r2SCAN+rVV10 gives non-crystalline Ge$_{0.26}$Sb$_{0.29}$Te$_{0.24}$Se$_{0.21}$ (remark: a learned potential made the glass; its conductivities tend to be high) a minimum thermal conductivity κ$_{min}$ at room temperature from the Cahill model of 0.29 W/m·K, a Cahill-Pohl lower limit to the thermal conductivity at high T of 0.30 W/m·K, a speed of sound (longitudinal) of 2.51 km/s and a shear sound velocity of 1.38 km/s.
PBEsol gives Sr$_4$ZnCdBi$_4$ [Cm, #8] (+3.6% biaxial strain in the (001) plane, other dimensions held) a frequency of the lowest Γ-point optical mode (negative values denote imaginary frequencies) of 39.20 cm⁻¹.
r2SCAN+rVV10 predicts that ScInSnF$_6$ [P3m1, #156] has a ferroelectric switching barrier (upper bound) of 257 meV/atom, a polar well depth ΔE per atom (upper bound) of 257 meV/atom, an upper bound on the ideal switching field of 51.4 MV/cm and an energy difference ΔE (non-polar reference minus polar structure) of 257 meV/atom.
r²SCAN gives Pd3ScO6 [Cmmm] a paramagnetic Curie temperature θ$_p$ of 77 K.
r²SCAN predicts that BaGe3Si [I4mm] has a computed band-gap energy of 0.0 eV.
HSE06+D3 predicts that SiTe [Pnma] has a net magnetization of 0.0 μB per atom.
r²SCAN gives Cu2AgSn2 [P-3m1] a cell volume per atom of 19 A^3/atom.
r²SCAN predicts that amorphous Cu50Hf50 (remark: a learned potential made the glass) has a harmonic vibrational heat capacity per unit mass at 500 K of 0.203 J g⁻¹ K⁻¹ and a harmonic vibrational heat capacity per unit mass at 600 K of 0.204 J g⁻¹ K⁻¹.
PBEsol gives Ca$_2$Sn$_3$O$_8$ [C2/m, #12] a one-third of the trace of the high-frequency dielectric tensor of 3.758 and an isotropically averaged refractive index n(λ → ∞) of 1.938.
r2SCAN+SOC predicts that Nb$_4$VC$_5$ [C2/m, #12] (remark: doubtful: it includes the strain energy of another functional's geometry) has an enthalpy of formation of -0.6 eV/atom.
r²SCAN gives NaLi$_2$CuS$_2$ [Ibam, #72] a closest Cu–S contact distance of 2.17 Å, a closest Li–S contact distance of 2.41 Å and a closest Na–S contact distance of 2.73 Å.
PET-MAD-S 1.6 (machine-learned potential) gives Zn$_2$SeTe [P3m1, #156] a G$_H$ of 26.52 GPa, a Hill Young's modulus E$_H$ of 68.19 GPa, an elastic constant C$_{11}$ of 89.75 GPa, an elastic constant C$_{12}$ of 37.71 GPa, an elastic constant C$_{13}$ of 28.94 GPa and an elastic constant C$_{33}$ of 106.8 GPa.